First-principles data

compound	symmetry	system	functional	result	expt.
tetragonal Al2Zr5Sb	I4/mcm	-	r²SCAN	E above hull 43 meV atom⁻¹; crystal binding energy relative to isolated atoms 5.33 eV per atom; electronic DOS g(E_F) 0.97 per eV per atom; unrenormalised electronic heat capacity coefficient 18.24 mJ/(mol K²); theoretical density 6.19 g cm⁻³; E_form (SOC) -0.560 eV per atom	-
U3Co2Ge7	Cmmm	-	r²SCAN	E above hull 0.0 meV atom⁻¹; crystal binding energy relative to isolated atoms 4.81 eV per atom; electronic DOS g(E_F) 0.40 per eV per atom; unrenormalised electronic heat capacity coefficient 11.4 mJ/(mol K²); theoretical density 10.21 g cm⁻³; E_form (SOC) -0.398 eV per atom	-
monoclinic MgAl(HPO4)(PO4)·2H2O	P2_1	-	a learned potential, harmonic, at constant volume, on a structure that the potential relaxed and DFT didn't	harmonic vibrational heat capacity at T = 298 K using a machine-learning force field (MLFF) 260 J/(mol K)	-
Cs2HgNp3S8	R3m	-	r²SCAN+rVV10	E above hull 186 meV atom⁻¹; crystal binding energy relative to isolated atoms 4.37 eV per atom; electronic DOS g(E_F) 0.16 per eV per atom; unrenormalised electronic heat capacity coefficient 5.5 mJ/(mol K²); theoretical density 5.15 g cm⁻³; E_form (SOC) -1.399 eV per atom	-
tetragonal Fe2YSiP	I4mm	-	PBEsol+DMFT	Sommerfeld constant 7.385 mJ/(mol K²)	-
monoclinic Pd2MnZn2O8	C2/m	-	r²SCAN	vibrational contribution to the entropy at 50 K 13 J/(mol K); vibrational contribution to the entropy at 100 K 51 J/(mol K); vibrational contribution to the entropy at 200 K 142 J/(mol K); vibrational contribution to the entropy at 298 K 226 J/(mol K); vibrational contribution to the entropy at 600 K 417 J/(mol K); vibrational contribution to the entropy at 1000 K 575 J/(mol K)	-
rhombohedral CuNi4Co2	R-3m	-	r²SCAN	E above hull 31 meV atom⁻¹; crystal binding energy relative to isolated atoms 4.55 eV per atom; electronic DOS g(E_F) 0.91 per eV per atom; unrenormalised electronic heat capacity coefficient 14.91 mJ/(mol K²); theoretical density 9.23 g cm⁻³	-
cubic Ni7V	Fm-3m	-	PBEsol+DMFT	Sommerfeld constant 53.456 mJ/(mol K²)	-
tetragonal Au2IrSc	P4/mmm	-	r²SCAN	E above hull 77 meV atom⁻¹; crystal binding energy relative to isolated atoms 5.11 eV per atom; electronic DOS g(E_F) 0.17 per eV per atom; unrenormalised electronic heat capacity coefficient 1.56 mJ/(mol K²); theoretical density 15.78 g cm⁻³; E_form (SOC) -0.623 eV per atom	-
monoclinic Mn2LiS4	P2/m	-	r²SCAN	E above hull 24 meV atom⁻¹; crystal binding energy relative to isolated atoms 3.81 eV per atom; electronic DOS g(E_F) 0.21 per eV per atom; unrenormalised electronic heat capacity coefficient 3.50 mJ/(mol K²); theoretical density 3.22 g cm⁻³	-
monoclinic Mo2ScO7F	P2/c	-	r²SCAN	vibrational contribution to the entropy at 50 K 11 J/(mol K); vibrational contribution to the entropy at 100 K 48 J/(mol K); vibrational contribution to the entropy at 200 K 133 J/(mol K); vibrational contribution to the entropy at 298 K 206 J/(mol K); vibrational contribution to the entropy at 600 K 366 J/(mol K); vibrational contribution to the entropy at 1000 K 498 J/(mol K)	-
orthorhombic Pt6Fe5Mo	Immm	-	r²SCAN	E above hull 28 meV atom⁻¹; crystal binding energy relative to isolated atoms 5.57 eV per atom; electronic DOS g(E_F) 0.55 per eV per atom; unrenormalised electronic heat capacity coefficient 15.6 mJ/(mol K²); theoretical density 15.15 g cm⁻³; E_form (SOC) -0.303 eV per atom	-
ScFeC2	Amm2	+0.8% biaxial strain in the (001) plane	PBEsol+DMFT	Sommerfeld constant 13.780 mJ/(mol K²)	-
tetragonal IrRh3Ca2Sb4	P-4m2	-	r²SCAN	E above hull 66 meV atom⁻¹; crystal binding energy relative to isolated atoms 4.46 eV per atom; electronic DOS g(E_F) 0.54 per eV per atom; unrenormalised electronic heat capacity coefficient 12.7 mJ/(mol K²); theoretical density 8.37 g cm⁻³; E_form (SOC) -0.673 eV per atom	-
hexagonal Co2BaH6	P6/mmm	-	PBEsol+DMFT	Sommerfeld constant 50.049 mJ/(mol K²)	-
tetragonal Be12Cr	I4/mmm	-	r²SCAN	E above hull 7 meV atom⁻¹; crystal binding energy relative to isolated atoms 3.83 eV per atom; electronic DOS g(E_F) 0.19 per eV per atom; unrenormalised electronic heat capacity coefficient 5.7 mJ/(mol K²); theoretical density 2.47 g cm⁻³	Sommerfeld coefficient 1.79 mJ/(mol K²), density 2.437 g/cm³ (X-ray density)